Computed values

| compound | space group | functional | result |
|---|---|---|---|
| SrRh₂Sb₂ | P3₂21 | LDA | E_f -0.59 eV per atom |
| monolayer PtTeSe stacked on monolayer InSe | - | HSE06 with r2SCAN's spin-orbit shift | calculated bandgap of InSe 2.39 eV; calculated bandgap of PtTeSe 1.13 eV |